First-principles data

## Co1 Nb1 Ni1 Si2 (I-4m2, No. 119)
HSE12 results
total magnetic moment per atom: 0.4 μB per atom

## Fe4 Hf5 Ni1 (P4/mmm, No. 123)
r2SCAN results
total magnetic moment per atom: 0.0 μB per atom